Computed values

Formula, Symmetry, Method, Remark, Result
La4ZrN5, C2/m, r2SCAN, -, unit cell volume 339.8 Å³; number of formula units Z 2
AlAg2AuSc4, R-3m, PET-OMAD-S (machine-learned potential), -, "unit cell volume (hexagonal axes, Z = 3) 459.4 Å³"
CdSb2, Pna21, PBE, -, unit cell volume 445.8 Å³; number of formula units Z 4
SnInNi, R3m, SevenNet-0 (machine-learned potential), -, "unit cell volume (hexagonal axes, 9 atoms) 184.2 Å³"
SrNa4As2, R-3m, PBEsol, -, unit cell volume (hexagonal axes) 526.3 Å³; number of atoms in the cell 21
CoScC2, P4/nmm, r2SCAN+rVV10, -, unit cell volume 79.44 Å³; number of atoms in the cell 8
Au4Cr, C2/m, HSE06, -, unit cell volume (10 atoms) 172.5 Å³
epsilon-W2C, -, TM, -, unit cell volume (9 atoms) 111.8 Å³
RuSm2, Pnma, r2SCAN, -, unit cell volume 300.0 Å³; number of formula units Z 4; volume per atom 25.00 Å³
ZnCuCl4, P-4m2, PBE+D3(BJ), -, unit cell volume 139.8 Å³; number of formula units Z 1
SnS, P63/mmc, PET-MAD-S 1.6 (machine-learned potential), -, unit cell volume (4 atoms) 100.2 Å³
Sc3B2Al3N8, Pm, PBEsol, -, unit cell volume 169.8 Å³; number of atoms in the cell 16; volume per atom 10.61 Å³
WTiO5, Pmn21, PET-OMAD-S (machine-learned potential), -, unit cell volume 183.0 Å³; number of atoms in the cell 14
AuAgCo2Ca2Ge4, C222, PBEsol, not the ground state, unit cell volume (20 atoms) 356.7 Å³
VWSe3Te, P3m1, r2SCAN+D3(BJ), -, unit cell volume 129.8 Å³; number of formula units Z 1
NaCl-type MgSe, -, r2SCAN, -, unit cell volume 163.1 Å³; number of atoms in the cell 8